We ran r2SCAN meta-GGA on La2Au6Si3 (space group #189) and found that its imaginary part of the dielectric constant due to interband transitions at 0.5 eV is 80, its imaginary part of the dielectric constant due to interband transitions at 0.75 eV is 55, its imaginary part of the dielectric constant due to interband transitions at 1 eV is 34, its imaginary part of the dielectric constant due to interband transitions at 1.25 eV is 28, its imaginary part of the dielectric constant due to interband transitions at 1.5 eV is 21 and its imaginary part of the dielectric constant due to interband transitions at 2 eV is 13.
We ran r2SCAN meta-GGA on Sc4InSbN2 (space group P-6m2) and found that its imaginary part of the dielectric constant due to interband transitions at 3 eV is 8.2 and its imaginary part of the dielectric constant due to interband transitions at 5 eV is 7.4.
When V5CoIr4 (space group #123) is calculated with r2SCAN meta-GGA, the imaginary part of the dielectric constant due to interband transitions at 3 eV is 30 and the imaginary part of the dielectric constant due to interband transitions at 5 eV is 11.
We ran r2SCAN meta-GGA on MgAg2ZnGa (space group #156) and found that its imaginary part of the dielectric constant due to interband transitions at 3 eV is 12 and its imaginary part of the dielectric constant due to interband transitions at 5 eV is 3.3.
We ran r2SCAN meta-GGA on CaScRh4 (space group F-43m) and found that its imaginary part of the dielectric constant due to interband transitions at 3 eV is 11 and its imaginary part of the dielectric constant due to interband transitions at 5 eV is 6.2.
When Ba2AuBi3 (space group Pmm2) is calculated with r²SCAN+rVV10, the imaginary part of the dielectric constant due to interband transitions at 0.5 eV is 18, the imaginary part of the dielectric constant due to interband transitions at 0.75 eV is 15, the imaginary part of the dielectric constant due to interband transitions at 1 eV is 20, the imaginary part of the dielectric constant due to interband transitions at 1.25 eV is 22, the imaginary part of the dielectric constant due to interband transitions at 1.5 eV is 17 and the imaginary part of the dielectric constant due to interband transitions at 2 eV is 17.
We ran r2SCAN meta-GGA on Sc4AuAl3 (space group #123) and found that its imaginary part of the dielectric constant due to interband transitions at 0.5 eV is 36, its imaginary part of the dielectric constant due to interband transitions at 0.75 eV is 40, its imaginary part of the dielectric constant due to interband transitions at 1 eV is 32, its imaginary part of the dielectric constant due to interband transitions at 1.25 eV is 27, its imaginary part of the dielectric constant due to interband transitions at 1.5 eV is 29 and its imaginary part of the dielectric constant due to interband transitions at 2 eV is 21.
We ran r2SCAN meta-GGA on ScNi2Ga3 (space group #191) and found that its imaginary part of the dielectric constant due to interband transitions at 3 eV is 17 and its imaginary part of the dielectric constant due to interband transitions at 5 eV is 11.
When TiNiGe (space group #62) is calculated with r2SCAN meta-GGA, the imaginary part of the dielectric constant due to interband transitions at 3 eV is 12 and the imaginary part of the dielectric constant due to interband transitions at 5 eV is 10.
We ran r²SCAN+rVV10 on Ba4Pt2Br (space group #166) and found that its imaginary part of the dielectric constant due to interband transitions at 3 eV is 3.5 and its imaginary part of the dielectric constant due to interband transitions at 5 eV is 3.2.
When Zr2AlSn (space group P21/m) is calculated with r2SCAN meta-GGA, the imaginary part of the dielectric constant due to interband transitions at 0.5 eV is 27, the imaginary part of the dielectric constant due to interband transitions at 0.75 eV is 28, the imaginary part of the dielectric constant due to interband transitions at 1 eV is 23, the imaginary part of the dielectric constant due to interband transitions at 1.25 eV is 21, the imaginary part of the dielectric constant due to interband transitions at 1.5 eV is 20 and the imaginary part of the dielectric constant due to interband transitions at 2 eV is 18.
When Ca2IrCu3Ga4 (space group #115) is calculated with r2SCAN meta-GGA, the imaginary part of the dielectric constant due to interband transitions at 3 eV is 7.0 and the imaginary part of the dielectric constant due to interband transitions at 5 eV is 6.8.
We ran r2SCAN meta-GGA on La2Ni4GeP3 (space group #99) and found that its imaginary part of the dielectric constant due to interband transitions at 0.5 eV is 42, its imaginary part of the dielectric constant due to interband transitions at 0.75 eV is 30, its imaginary part of the dielectric constant due to interband transitions at 1 eV is 26, its imaginary part of the dielectric constant due to interband transitions at 1.25 eV is 19, its imaginary part of the dielectric constant due to interband transitions at 1.5 eV is 20 and its imaginary part of the dielectric constant due to interband transitions at 2 eV is 14.
We ran r2SCAN meta-GGA on Sc3PdAu2In3 (space group #189) and found that its imaginary part of the dielectric constant due to interband transitions at 3 eV is 15 and its imaginary part of the dielectric constant due to interband transitions at 5 eV is 7.9.
When La2Mg2Ru (space group #15) is calculated with r2SCAN meta-GGA, the imaginary part of the dielectric constant due to interband transitions at 3 eV is 12 and the imaginary part of the dielectric constant due to interband transitions at 5 eV is 5.3.
We ran r2SCAN meta-GGA on CrMnFe6 (space group #166) and found that its imaginary part of the dielectric constant due to interband transitions at 3 eV is 18 and its imaginary part of the dielectric constant due to interband transitions at 5 eV is 6.9.
We ran r2SCAN meta-GGA on CaY2Pd (space group P4/mmm) and found that its imaginary part of the dielectric constant due to interband transitions at 0.5 eV is 41, its imaginary part of the dielectric constant due to interband transitions at 0.75 eV is 24, its imaginary part of the dielectric constant due to interband transitions at 1 eV is 31, its imaginary part of the dielectric constant due to interband transitions at 1.25 eV is 20, its imaginary part of the dielectric constant due to interband transitions at 1.5 eV is 16 and its imaginary part of the dielectric constant due to interband transitions at 2 eV is 12.
We ran r2SCAN meta-GGA on YAu3Si2 (space group #12) and found that its imaginary part of the dielectric constant due to interband transitions at 3 eV is 13 and its imaginary part of the dielectric constant due to interband transitions at 5 eV is 8.3.
When HfZrBi4 (space group P2/m) is calculated with r²SCAN+rVV10, the imaginary part of the dielectric constant due to interband transitions at 3 eV is 18 and the imaginary part of the dielectric constant due to interband transitions at 5 eV is 8.5.
We ran r²SCAN+rVV10 on LaY2Te3 (space group #71) and found that its imaginary part of the dielectric constant due to interband transitions at 3 eV is 2.0 and its imaginary part of the dielectric constant due to interband transitions at 5 eV is 9.4.
We ran r2SCAN meta-GGA on Sc3AsSe2 (space group #12) and found that its imaginary part of the dielectric constant due to interband transitions at 0.5 eV is 32, its imaginary part of the dielectric constant due to interband transitions at 0.75 eV is 14, its imaginary part of the dielectric constant due to interband transitions at 1 eV is 5.0, its imaginary part of the dielectric constant due to interband transitions at 1.25 eV is 3.0, its imaginary part of the dielectric constant due to interband transitions at 1.5 eV is 2.4 and its imaginary part of the dielectric constant due to interband transitions at 2 eV is 2.6.
We ran r2SCAN meta-GGA on Y2NbRu2 (space group #71) and found that its imaginary part of the dielectric constant due to interband transitions at 0.5 eV is 53, its imaginary part of the dielectric constant due to interband transitions at 0.75 eV is 46, its imaginary part of the dielectric constant due to interband transitions at 1 eV is 37, its imaginary part of the dielectric constant due to interband transitions at 1.25 eV is 38, its imaginary part of the dielectric constant due to interband transitions at 1.5 eV is 32 and its imaginary part of the dielectric constant due to interband transitions at 2 eV is 22.
We ran r2SCAN meta-GGA on Mg6CuGa (space group #139) and found that its imaginary part of the dielectric constant due to interband transitions at 0.5 eV is 105, its imaginary part of the dielectric constant due to interband transitions at 0.75 eV is 79, its imaginary part of the dielectric constant due to interband transitions at 1 eV is 53, its imaginary part of the dielectric constant due to interband transitions at 1.25 eV is 36, its imaginary part of the dielectric constant due to interband transitions at 1.5 eV is 39 and its imaginary part of the dielectric constant due to interband transitions at 2 eV is 14.
When MgHfZrCu (space group #99) is calculated with r2SCAN meta-GGA, the imaginary part of the dielectric constant due to interband transitions at 3 eV is 13 and the imaginary part of the dielectric constant due to interband transitions at 5 eV is 7.7.